Computed values

Q: What does SevenNet-l3i5 (machine-learned potential) give for LiNbO3-type ZnGeO3 (R3c)?
A: The volume of the conventional unit cell (hexagonal axes) is 298.8 Å³ and the number of formula units Z is 6.

Task: estimate the MS0 result for Ba2DySbO6 (Fm-3m).
Answer: unit cell volume (40 atoms) 605.1 Å³

Q: What does PET-OMat-S (machine-learned potential) give for intermetallic CaNi2Pd2Pb6 (Amm2)?
A: The cell volume (22 atoms) is 513.2 Å³ and the volume per atom is 23.33 Å³.

Q: What does r2SCAN+rVV10 give for the hafnium selenide Hf2Se3 (Fddd)?
A: The unit-cell volume (Z = 16) is 1767 Å³.

Task: estimate the r2SCAN+rVV10 result for the calcium lanthanum telluride CaLa3Te4 (Cmmm).
Answer: conventional cell volume 532.0 Å³ and number of formula units Z 2

Task: estimate the PBEsol result for K3Na3Cd3SnPb2S12 (C2) (remark: doubtful: it relaxed to a cell whose proportions differ from the given one's by over 8%).
Answer: unit cell volume (48 atoms) 1285 Å³

Q: What does PBEsol give for Zr3Si (Pmmn)?
A: The volume of the conventional unit cell (Z = 2) is 155.2 Å³.

Task: estimate the MS0 result for the hafnium zirconium rhodium antimonide Hf3Zr3RhSb2 (P-62m).
Answer: conventional cell volume (9 atoms) 189.5 Å³

Q: What does r2SCAN give for the sodium calcium palladium hydride NaCaPdH4 (I4mm)?
A: The volume of the unit cell (Z = 2) is 159.2 Å³.

Q: What does r2SCAN give for intermetallic ReNi2 (Immm)?
A: The unit cell volume is 70.62 Å³, the number of atoms in the cell is 6 and the volume per atom is 11.77 Å³.

Task: estimate the vdW-DF-cx result for the yttrium nickel carbide YNiC2 (Amm2).
Answer: cell volume (Z = 2) 95.28 Å³

Q: What does r2SCAN give for the titanium copper gallium germanide TiCuGaGe (P4/nmm)?
A: The unit cell volume (Z = 2) is 118.0 Å³.

Task: estimate the PBEsol result for the calcium mercury silicide Ca2HgSi (Fm-3m).
Answer: volume of the conventional unit cell (Z = 4) 384.2 Å³

Task: estimate the rev-vdW-DF2 result for ZrTeHBr (R3m).
Answer: unit cell volume (hexagonal axes, 12 atoms) 251.8 Å³

Task: estimate the LDA result for Nb2In (I4/mmm).
Answer: cell volume 111.4 Å³ and number of atoms in the cell 6

Task: estimate the r2SCAN+D3(BJ) result for Mg4Cl3FAt4 (I-42m).
Answer: unit cell volume (24 atoms) 658.6 Å³

Task: estimate the HSE06 result for intermetallic Co2Ga2Sn (P-3m1).
Answer: cell volume V 73.09 Å³ and number of atoms in the cell 5

Task: estimate the RPBE result for helvite (Be3Mn4Si3O12S).
Answer: unit-cell volume 591.6 Å³ and number of formula units Z 2

Q: What does r2SCAN give for BaMg2GaAlN4 (I-4)?
A: The cell volume V is 946.8 Å³ and the number of atoms in the cell is 72.

Q: What does r2SCAN give for the indium aluminum antimonide InAl3Sb4 (Cm)?
A: The conventional cell volume is 492.4 Å³, the number of formula units Z is 2 and the volume per atom is 30.78 Å³.

Q: What does MACE-MPA-0 (machine-learned potential) give for LiHgAs3O6 (R3)?
A: The conventional cell volume (hexagonal axes, Z = 3) is 650.5 Å³.

Task: estimate the N12 result for the nickel silicide NiSi (C2/m).
Answer: unit cell volume (Z = 8) 188.1 Å³

Q: What does OFR2 give for InGa3As2P2 (Pmm2)?
A: The volume of the unit cell is 179.5 Å³ and the number of atoms in the cell is 8.

Q: What does r2SCAN give for CaGa2GeN4 (I-42m)?
A: The conventional cell volume is 198.9 Å³ and the number of atoms in the cell is 16.

Q: What does rMS-RPBEl give for intermetallic PtIr (Pmmn)?
A: The unit cell volume is 57.87 Å³ and the number of atoms in the cell is 4.

Q: What does r2SCAN give for the rubidium sodium magnesium hydride Rb3NaMg4H12 (Im-3m)?
A: The unit cell volume (40 atoms) is 525.6 Å³.

Q: What does r2SCAN give for CuAlSe2 (P42/m)?
A: The cell volume V is 211.1 Å³, the number of atoms in the cell is 8 and the volume per atom is 26.39 Å³.

Task: estimate the PBE result for In2Ga2SiO8 (C2/m).
Answer: unit-cell volume 324.6 Å³ and number of formula units Z 2

Task: estimate the PBEsol result for the rubidium thallium mercury sulfide RbTlHgS2 (P2/c).
Answer: unit cell volume (10 atoms) 326.6 Å³ and volume per atom 32.66 Å³

Q: What does r2SCAN give for the cesium sodium lithium telluride Cs2NaLiTe2 (P-4m2)?
A: The unit cell volume is 230.3 Å³, the number of atoms in the cell is 6 and the volume per atom is 38.38 Å³.

Task: estimate the r2SCAN+rVV10 result for Zn2SiSe4 (I-4).
Answer: cell volume 319.5 Å³, number of formula units Z 2 and volume per atom 22.82 Å³

Q: What does r2SCAN give for CaHgGe (P63/mmc)?
A: The unit cell volume (6 atoms) is 145.9 Å³.